compound, symmetry, system, functional, result
SrMg2PtSi, I4mm, -, r2SCAN, width of the hyperbolic region 0.00 eV; interband ε2 averaged over 800–2500 nm 16
TaSeS, "P-3m1, no. 164", -, r2SCAN+rVV10, net magnetic moment μ 0.3 μB per atom
AuSbS2, "P-1, no. 2", -, PBEsol, conduction-band effective mass 0.36 m_e
TlAgCd2Cl8, "P2/m, no. 10", -, r2SCAN+rVV10, formation energy -1.1 eV atom⁻¹
NaZn(SO4)F (110) surface, "C2/c, no. 15", "top layer O, then NaSO, from the bulk band edges", HSE06, VBM depth below vacuum 9.1 eV
FrNpSe2, P63/mmc, -, r2SCAN+rVV10 shifted to the HSE06 gap, n(0) 2.44; high-frequency relative permittivity 5.95; real refractive index (589 nm) 2.63; long-wavelength Δn 0.357; birefringence at 589 nm 0.435; photon energy at which the direct absorption coefficient reaches 1 μm⁻¹ 1.68 eV
FeRh2Pd, R-3m, -, r2SCAN, Fe magnetic moment 3.25 μB; Rh magnetic moment 0.50 μB; Pd magnetic moment 0.09 μB
Cs2HgCdCl6, Fm-3m, -, r2SCAN+rVV10, minimum cadmium–chlorine bond distance d_min 2.60 Å; minimum mercury–chlorine bond distance d_min 2.65 Å; minimum cesium–chlorine bond distance d_min 3.71 Å